At the r²SCAN level, AlMnCr2V in R3m shows a magnetic moment per atom of 0.0 μB per atom. According to r2SCAN+rVV10, barite-type CaSO4 in Pnma has a formation energy of -2.4 eV per atom. When CaSO4 (Cmcm) is measured, the formation enthalpy is -1432.7 kJ/mol (298 K). According to r²SCAN, a neutral titanium-site vacancy (V_{Ti}) in Ti2GeSi in P21/m (Ti-rich) has a ΔE_f of 2.8 eV. At the r²SCAN level, CoZnSr2O2S2 in P3m1 shows a cell volume per atom of 19 A^3/atom. At the r²SCAN level, Bi2AgNi in P-3m1 shows a Fermi-level density of states g(E_F) in the presence of SOC of 0.37 per eV per atom. According to r2SCAN+U+rVV10, AgFeO4Se in Pca21 has a magnetic moment per atom of 0.0 μB per atom. According to HSE06 + spin-orbit coupling, 2H-MoTe2 has a σ/τ (undoped, 600 K) of 0.00022 ×10¹⁸ per Ω m s and a σ/τ (undoped, 900 K) of 0.016 ×10¹⁸ per Ω m s. According to PET-OMat-S (machine-learned potential), PdV in P4/nmm has a Voigt–Reuss–Hill shear modulus of 27.17 GPa, a Hill-averaged Young's modulus of 77.60 GPa, an elastic stiffness constant C11 of 203.5 GPa, an elastic stiffness constant C12 of 197.2 GPa, an elastic stiffness constant C13 of 155.2 GPa and an elastic stiffness constant C33 of 202.0 GPa. According to r2SCAN+U, NpTlCsF6 in P312 has an E above hull of 52 meV/atom and a volumetric mass density of 5.04 g/cm³. According to r²SCAN, beta-ThNa2F6 has a wavenumber of the most intense Raman band of 459 cm-1, a percentage of the total Raman spectral area in the strongest line of 46, a scattering efficiency of the strongest Raman line of 21 ×10⁻⁹ per cm per sr, a total Raman efficiency S_tot of 46 ×10⁻⁹ per cm per sr and an isotropic average of the electronic dielectric tensor of 2.29. At the r2SCAN+rVV10 level, In5CuTe8 in C2 shows an E above hull of 0.0 meV/atom, a cohesive energy (E_coh) of 3.07 eV per atom, a volumetric mass density of 5.79 g/cm³ and a formation energy with SOC of -0.398 eV per atom. At the r²SCAN level, Hf2AuZn in P4/mmm shows a Fermi-level density of states g(E_F) in the presence of SOC of 0.60 per eV per atom. At the r²SCAN level, Fe20Ta3B6 in Fm-3m shows a spontaneous magnetization of 1.61 T and a spin polarization ratio at the Fermi level of -56 %. According to r²SCAN, RhTl2NaF6 in Fm-3m has an energy separation between the two highest valence bands of 0.00 eV. According to HSE, a tungsten dopant on a molybdenum site (W_{Mo}) in Al2Mo3C in P4132 (1 in 12) (remark: doubtful: the cell isn't fully relaxed) has a substitutional energy of 0.2 eV. According to rigid-ion Morse (force field), Ruddlesden-Popper ZrBa2O4 (-1.5% biaxial strain in the (001) plane) has a frequency of the lowest Γ-point optical mode (negative values denote imaginary frequencies) of 83.95 cm-1. At the r2SCAN + spin-orbit coupling level, electron transport in Zr3Ba4S10 in I4/mmm (remark: The undoped crystal's own electrons and holes change the coefficient by 10 μV/K or more up to 10¹⁸ per cm³ at 900 K, and the second set's often at heavier doping and lower temperature too. Those values hang on the gap, and on giving electrons and holes the same relaxation time. r2SCAN usually makes a gap too narrow. HSE06 gives these bands a gap of 1.18 eV) shows a maximum power factor per unit relaxation time (PF/τ) at 300 K of 6.4 ×10¹⁰ W/(m K² s), a maximum power factor per unit relaxation time (PF/τ) at 600 K of 13 ×10¹⁰ W/(m K² s) and a maximum power factor per unit relaxation time (PF/τ) at 900 K of 21 ×10¹⁰ W/(m K² s). At the r²SCAN level, BeCdSe2 in Pmc21 shows a frequency of the strongest IR mode of 363 cm-1, an integrated molar absorption coefficient of the strongest IR band of 461 km/mol, a summed IR intensity ΣI_IR of 1443 km/mol and a max. polar LO freq. of 537 cm-1. At the r²SCAN level, Bi2LaLi3 in P-3m1 shows a Froehlich coupling parameter of the electron polaron of 0.540, an E_b (electron polaron) of 12 meV, an effective mass of the electron polaron of 0.35 m_0, a Fröhlich coupling constant α for holes of 0.722, an E_bind of the hole polaron of 15 meV and an effective mass of the hole polaron of 0.47 m_0. According to r²SCAN, a neutral oxygen-site vacancy (V_{O}) in Ga2Ca2O5 in Ima2 (site 8c at 0.14 0.07 0.46, O-rich) has a ΔE_f without atomic relaxation of 5.17 eV and a Δμ_tot of 0.0 μB. According to r²SCAN, a dilute Mn dopant in Ag2YSi2 in I4/mmm (remark: it replaces Ag) has a ΔH_soln (at solute saturation) of 0.21 eV, a ΔV of -3.0 Å³ per solute atom and a solute magnetic moment of 3.5 μB. At the r2SCAN+rVV10 level, SrIn2P2 (0001) [P63/mmc] with a MoS2 (0001) [P63/mmc] overlayer shows an ideal work of separation (W_sep) of 0.61 J/m^2, a shortest interfacial contact distance of 2.73 Å and an interface dipole (ID) of 0.65 eV. According to GGA-PBEsol, In4NPAs2 in R3m (+1% uniaxial strain along [1-100]) (remark: without LO-TO splitting) has a top zone-centre optical mode of 492 cm-1. At the r2SCAN with HSE06 band edges level, Ba vacancy in BaAg2MgV2O8 in P-3 (in equilibrium with the phases into which the crystal would decompose) (remark: further charges may be stable) shows a defect formation enthalpy with the Fermi energy at midgap of -0.09 eV.